DFT results

corundum-type In2O3 (R-3c), +1.5% biaxial strain in the (11-20) plane, other dimensions held by r2SCAN meta-GGA -> static dielectric constant ε$_{0}$ 13.0
rhombohedral Bi$_{2}$MnTiO$_{6}$ (R3, #146) by r2SCAN+U -> constant-volume specific heat capacity at 298 K 0.333 J g⁻¹ K⁻¹
orthorhombic TiHf$_{2}$TaO$_{8}$ (C222, #21) by PBEsol+DMFT (remark: not the ground state) -> largest long-lived d-shell local moment in the paramagnetic state 0.938 μB, max. d-shell μ$_{inst}$ 1.325 μB
monoclinic C$_{6}$H$_{14}$O$_{6}$ (P2$_{1}$, #4) by r2SCAN+rVV10 -> formation energy -0.58 eV per atom